Calculated properties

PBEsol run on Hf2PbSiO8 [Cmm2] finished: electron effective mass = 0.36 electron masses
r2SCAN+U run on CaCu3Co4O12 [Im-3] finished: magnetic moment = 0.02 μB per atom
HSE06 with spin–orbit coupling run on zinc platinum oxide ZnPt3O6 [Cmmm], free holes finished: Seebeck coefficient at 600 K (doping 1e+18 per cm³) = 711 μV/K, Seebeck coefficient at 600 K (doping 1e+19 per cm³) = 512 μV/K, Seebeck coefficient at 600 K (doping 1e+20 per cm³) = 312 μV/K, Seebeck coefficient at 600 K (doping 1e+21 per cm³) = 99 μV/K
r2SCAN+rVV10 run on C26H36NiO4P2 [P-1] finished: electron density of states mass = 4.9 m_e, effective density of conduction states at 300 K = 2.7e+20 per cm³, distance to the next conduction band of its spin = 0.00 eV, distance to the conduction bottom of the other spin = 0.01 eV, hole mass = 15 m_e, hole density of states mass = 4.8 m_e
r2SCAN+rVV10 run on Ti6O(10-11) on top of Cu(110), fit 3 finished: work of separation = 3.84 J/m², shortest distance across = 2.42 Å, contact potential = -1.02 eV
HSE06 run on ordered W0.75Mo0.25Te0.5Se1.5 [P-6m2] finished: theoretical least direct gap = 1.34 eV, theoretical band gap with spin-orbit coupling = 1.10 eV, theoretical least direct gap with spin-orbit coupling = 1.15 eV
r2SCAN run on calcium palladium antimonide CaPd5Sb2 [Immm], Sb-121 Moessbauer spectrometry finished: isomer shift against InSb (Sb) = 1.57 mm/s, quadrupole coupling (Sb) = -6.24 mm/s, field gradient Vzz (Sb) = 14.2 ×10²¹ V/m², field gradient's asymmetry (Sb) = 0.48
Meep, on r2SCAN run on Cr2Ru intermetallic [I4/mmm] finished: contrast of the mask's dense lines = 91.4 %, mask's difference in best focus between two pitches = 13.9 nm
r2SCAN+rVV10 run on Ba2Y3Te6 [C2/m] finished: band centre from the Fermi level (filled shells, Te 5p) = -3.57 eV
r2SCAN+rVV10 run on neptunium bromide NpBr3 [Cmcm] finished: elastic constant (C44) = 8.5 GPa, elastic constant (C55) = 25.9 GPa, elastic constant (C66) = 12.9 GPa
r2SCAN run on hafnium titanium vanadium oxide Hf2TiVO8 [Pmm2], +1.6% uniaxial strain along [010] finished: lattice constant a = 3.825 Å, lattice constant b = 3.967 Å, lattice constant c = 9.948 Å, density = 6.422 g/cm³, mean distance to the nearest neighbour = 1.960 Å, shortest distance from V to its first shell of neighbours = 1.869 Å
MGGAC run on ordered InP0.5As0.5 [Pmn21] finished: theoretical band gap = 1.24 eV
r2SCAN run on Gd2CuGa3 intermetallic [P3m1] finished: magnetic moment = 0.00 μB per atom
r2SCAN run on NiPd2Pt intermetallic [P4/mmm] finished: mean interband ε2 from 800 to 2500 nm = 54
r2SCAN with HSE06 band edges run on AlGaAs2(001) contacted by Sc3Si5 (remark: this method failed a lab check: a barrier's change between two contacts on one III–V crystal; this method failed a lab check: a barrier's change between two nitrides or other such compounds on Si or Ge) finished: electron barrier = 0.822 eV, hole barrier = 0.917 eV
r2SCAN run on FeIrZn [Cmcm] finished: states at the Fermi level = 0.46 per eV per atom
r2SCAN+rVV10 run on barium aluminum antimonide Ba6AlSb2 [P-62m] finished: field gradient Vzz (Al) = -2.43 ×10²¹ V/m², field gradient's asymmetry (Al) = 0.00, quadrupole coupling size (Al) = 8.61 MHz, highest NQR line (Al) = 2.58 MHz, field gradient Vzz (Sb) = 3.42 ×10²¹ V/m², field gradient's asymmetry (Sb) = 0.00
r2SCAN run on yttrium chromium platinum germanide Y2CrPt4Ge3 [P-4m2] finished: resistivity times mean free path along worst axis = 48.0 ×10⁻¹⁶ Ω m²
r2SCAN run on Chevrel phase InMo6Se8 finished: nearest neighbours (Mo–Se) = 2.51 Å, nearest neighbours (In–Se) = 2.95 Å
r2SCAN run on yttrium palladium germanide YPd2Ge2 [I4/mmm], (100) surface, 6.3 Å film finished: work function = 4.26 eV
HSE06 run on Sr7Ru4O19 [C2/m] finished: electron mass in the lightest direction = 4.9 m_e, electron density of states mass = 8.2 m_e, effective density of conduction states at 300 K = 5.9e+20 per cm³, hole mass = 6.2 m_e, hole mass in the lightest direction = 2.3 m_e, hole density of states mass = 8.8 m_e
r2SCAN0 run on rock-salt LiH finished: TO phonon at Γ = 614 cm⁻¹; vs experiment: zone-centre TO phonon 584 cm⁻¹ (table mostly at 300 K)
PBEsol run on beta-cristobalite SiO2 [I-42d] finished: lowest optical phonon at the zone centre (negative if imaginary) = 126.1 cm⁻¹, mean lattice thermal conductivity at 300 K = 8.520 W/(m K), lattice thermal conductivity across the c axis at 300 K = 8.689 W/(m K), lattice thermal conductivity along the c axis at 300 K = 8.183 W/(m K), mean lattice thermal conductivity at 300 K with a single isotope of each element = 8.533 W/(m K); vs experiment: SiO2 (amorphous, fused silica): thermal conductivity 1.4 W/(m K) (bulk); SiO2 (quartz, P3121): thermal conductivity 0.104 W/(cm K), or 10.4 W/(m K) (single crystal, along c, 300 K, recommended values, high purity); SiO2 (α): thermal conductivity 6.8 W/(m K) (in the basal plane, 300 K)
r2SCAN run on hafnium cobalt silicide HfCo3Si2 [P6/mmm] finished: reflectance (450 nm) = 52 %, reflectance (550 nm) = 50 %, reflectance (633 nm) = 47 %, reflectance (650 nm) = 45 %